Within GGA-PBE, Sr3Cu2Au2 (Immm) is found to have a volume of the conventional unit cell of 378.8 Å³ and a number of formula units Z of 2.
Within r²SCAN, the rubidium cadmium zinc fluoride Rb₂CdZnF₆ (Fm-3m) is found to have a volume of the conventional unit cell of 619.6 Å³ and a number of formula units Z of 4.
Within r²SCAN+D3(BJ)-ATM, Cs2TiIBr4Cl (I4mm) is found to have a volume of the conventional unit cell of 633.5 Å³ and a number of formula units Z of 2.
the francium chromium telluride Fr₄CrTe₄ (I-42m) was studied in r²SCAN+rVV10, where its volume of the conventional unit cell equals 889.7 Å³ and its number of formula units Z equals 2.
Within r²SCAN, K₂MoO₃F₂ (Pna2₁) is found to have a volume of the conventional unit cell (32 atoms) of 491.8 Å³.
the zinc tin oxide Zn₂SnO₄ (Pbam) was studied in GGA-PBEsol, where its volume of the conventional unit cell equals 162.5 Å³, its number of formula units Z equals 2 and its volume per atom equals 11.61 Å³.
NF₃ (P6₃) was studied in r²SCAN+rVV10, where its volume of the conventional unit cell (8 atoms) equals 108.4 Å³.
the Sn-Cu compound Sn₂Cu (C2/c) was studied in r²SCAN, where its volume of the conventional unit cell equals 264.3 Å³, its number of atoms in the cell equals 12 and its volume per atom equals 22.03 Å³.
Within r²SCAN+U, MnBO3 (C2/c) is found to have a volume of the conventional unit cell (Z = 4) of 182.6 Å³.
NaAu3Ga2Al2S8 (Pbam) was studied in r²SCANh, where its volume of the conventional unit cell equals 710.7 Å³ and its number of atoms in the cell equals 32.
Within rSCAN, the W-Rh compound WRh₃ (P6₃/mmc) is found to have a volume of the conventional unit cell of 112.0 Å³ and a number of formula units Z of 2.
Ti6Nb3FeCo2 (Cmmm) was studied in GGA-PBEsol, where its volume of the conventional unit cell equals 354.6 Å³, its number of atoms in the cell equals 24 and its volume per atom equals 14.77 Å³.
Within PET-OMat-S (machine-learned potential), the Zr-Nb-Fe compound ZrNb₃Fe (R3m) is found to have a volume of the conventional unit cell (hexagonal axes) of 260.5 Å³ and a number of atoms in the cell of 15.
the copper cobalt chloride Cu₂CoCl₄ (I-42m) was studied in GGA-PBEsol, where its volume of the conventional unit cell (14 atoms) equals 284.0 Å³ and its volume per atom equals 20.28 Å³.
Within MACE-MPA-0 (machine-learned potential), the hafnium scandium titanium phosphide Hf₃ScTi₄P₄ (I4mm) is found to have a volume of the conventional unit cell of 385.4 Å³, a number of atoms in the cell of 24 and a volume per atom of 16.06 Å³.
W3Ta (Pm-3n) was studied in DFT-LDA, where its volume of the conventional unit cell (Z = 2) equals 128.6 Å³.
the zirconium gallium nitride Zr₂GaN (R3m) was studied in vdW-DF2, where its volume of the conventional unit cell (hexagonal axes) equals 209.0 Å³, its number of formula units Z equals 3 and its volume per atom equals 17.41 Å³.
Within GGA-PBEsol, the Ti-Nb-Pt compound TiNbPt₆ (P4/mmm) is found to have a volume of the conventional unit cell of 121.1 Å³ and a number of formula units Z of 1.
BaCa2Y (P4/mmm) was studied in HSE03, where its volume of the conventional unit cell (4 atoms) equals 179.7 Å³ and its volume per atom equals 44.93 Å³.
Within PET-OMat-S+D3(BJ) (machine-learned potential), the gallium nitride GaN is found to have a volume of the conventional unit cell of 46.06 Å³ and a number of formula units Z of 2.
Co5NiCu (I4mm) was studied in GGA-PBEsol, where its volume of the conventional unit cell equals 147.5 Å³, its number of formula units Z equals 2 and its volume per atom equals 10.53 Å³.
Li₄NiMn₃(PO₄)₄ (Pm) was studied in r²SCAN+U, where its volume of the conventional unit cell (Z = 1) equals 294.8 Å³ and its volume per atom equals 10.53 Å³.
Within optB86b-vdW, the lanthanum indium hydride LaInH₆ (R-3m) is found to have a volume of the conventional unit cell (hexagonal axes) of 257.3 Å³ and a number of atoms in the cell of 24.
the platinum silicide Pt₃Si (Pnma) was studied in r²SCAN, where its volume of the conventional unit cell (16 atoms) equals 237.3 Å³.
Within MACE-MPA-0 (machine-learned potential), the cesium silver oxide CsAgO₂ (Pmmm) is found to have a volume of the conventional unit cell of 81.68 Å³ and a number of atoms in the cell of 4.
Within GGA-PBE, Hf2TiNb2N5 (I4mm) is found to have a volume of the conventional unit cell (Z = 2) of 219.4 Å³.
Within GGA-PBEsol, Si₄C₃Sn (Cm) is found to have a volume of the conventional unit cell (Z = 2) of 219.0 Å³.
the barium palladium platinum phosphide Ba₈PdPtP₂ (C2/m) was studied in SevenNet-0 (machine-learned potential), where its volume of the conventional unit cell equals 1254 Å³ and its number of formula units Z equals 2.
Within r²SCAN+rVV10, Au2AsTe (Cm) is found to have a volume of the conventional unit cell (Z = 2) of 188.1 Å³.
Within SCAN, cubic SbRb₃ is found to have a volume of the conventional unit cell of 682.9 Å³ and a number of atoms in the cell of 16.
the scandium cobalt carbide Sc₃Co₂C₃ (I4/mmm) was studied in r²SCAN, where its volume of the conventional unit cell (16 atoms) equals 208.8 Å³ and its volume per atom equals 13.05 Å³.
Within r²SCAN+SOC, the yttrium scandium gallium nitride YSc₂GaN₄ (Pm) is found to have a volume of the conventional unit cell of 111.6 Å³ and a number of formula units Z of 1.